* h-BN, carbon substitutional on nitrogen next to hydrogen at an interstitial site (C_N–H_i): hybrid DFT (HSE06) binding energy of the complex (E_F at the VBM, positive if bound) 0.50 eV, binding energy of the complex (E_F at midgap, positive if bound) 3.00 eV, binding energy of the complex (neutral pair from neutral constituents, positive if bound) 4.18 eV
* Pd3Au4Al4 [Immm]: DFT (r2SCAN) real relative permittivity (n² − k²) at 633 nm -2.5, ε_2 at 633 nm 18
* VNi5Ir6 [Immm]: DFT (r2SCAN) g(E_F) 0.93 per eV per atom
* Cs3Mg2Cl7 [I4/mmm], calculated at 300 K: r²SCAN+rVV10 median v_g of heat-carrying phonons along the κ_max direction 1.6 km s⁻¹, median relaxation time of heat-carrying phonons along the highest-κ direction 3.6 ps
* CsAgCl2 [Cmcm], Ag vacancy: r²SCAN+rVV10 with HSE06 band edges (remark: further charges may be stable) free-to-bound emission linewidth at 300 K (electron capture in charge state 0) 0.48 eV
* Ce6IrBr10 [P-1]: r²SCAN+U 4p-projected electron count per Br site in the occupied bands 5.4, occupied Br 4p band center relative to the valence band maximum -4.97 eV
* I-42d SiO2(100)/Fd-3m MgSc2S4(100) heterointerface: r²SCAN+rVV10 with HSE06 band edges valence band offset (film relative to the substrate) -3.03 eV, conduction band offset (film relative to the substrate) 2.19 eV
* Cs2Gd2SeS3 [P3m1]: r²SCAN+rVV10 shifted to the HSE06 gap n(E ⊥ c) at 589 nm 2.39, index of refraction along c at a wavelength of 589 nm 2.30
* Cs2SF6 [P-3m1]: DFT (r2SCAN) formation energy -2.24 eV/atom
* K3ScH6 [C2/m]: G0W0+BSE binding energy E_b of the lowest-energy direct exciton 1.886 eV, first bright exciton energy E_X 4.715 eV, index of refraction at 589 nm (excitons included) 1.731
* Rb2YbCdAs2 [P-4m2]: r²SCAN+rVV10 single-crystal elastic constant C11 59.0 GPa, single-crystal elastic constant C12 15.5 GPa, single-crystal elastic constant C13 16.5 GPa, single-crystal elastic constant C33 41.6 GPa, single-crystal elastic constant C44 9.4 GPa, single-crystal elastic constant C66 26.3 GPa
* HfCoAs [Pnma], holes: r²SCAN with spin–orbit coupling (remark: The undoped crystal's own electrons and holes change the coefficient by 10 μV/K or more up to 10²¹ per cm³ at 300 K, up to 10²¹ at 600 K and up to 10²¹ at 900 K, and the second set's often at heavier doping and lower temperature too. Those values, of which some even have their sign reversed, hang on the overlap, and on giving electrons and holes the same relaxation time. r2SCAN can close a real gap. HSE06 gives these bands no gap) (S²σ/τ)_max at T = 300 K 9.0 ×10¹⁰ W/(m K² s), (S²σ/τ)_max at T = 600 K 4.9 ×10¹⁰ W/(m K² s), (S²σ/τ)_max at T = 900 K 0.77 ×10¹⁰ W/(m K² s)